First-principles data

Sr5Ga6O14 (P21/c), point defect Mg(Ga), 4e (0.27, 0.09, 0.75), under optimal growth conditions for forming this defect
functional: r2SCAN with HSE06 band edges
formation energy (charge +2, Fermi level at VBM): 1.12 eV
formation energy (charge 0, Fermi level at VBM): 1.49 eV
formation energy (charge -1, Fermi level at VBM): 2.87 eV

Au4Be3 (R-3m)
functional: r2SCAN
cell volume per atom: 14.0 Å^3/atom

AgBi (P21/m)
functional: r2SCAN+rVV10
Fermi-level DOS including spin-orbit effects: 0.48 per eV per atom

MgLaAl2 (P4/mmm)
functional: MACE-MPA-0 (machine-learned potential)
lowest zone-center optical phonon frequency (negative if imaginary): 90.03 cm-1